First-principles data

La<sub>4</sub>Cu<sub>8</sub>As<sub>5</sub>P [C2]
functional: r2SCAN meta-GGA
remark: doubtful: the cells may differ in a second way, such as a distortion that only some of them made, so their differences needn't come from the stated change
unit cell volume: 700.0 Å³
number of atoms in the cell: 36